Calculated properties

r2SCAN with spin–orbit coupling predicts that ScZrFe4 (space group F-43m) has a spin magnetisation of 0.92 T. r2SCAN with spin–orbit coupling gives CuNi3 (space group I4/mmm, no. 139) a spin magnetisation of 0.50 T.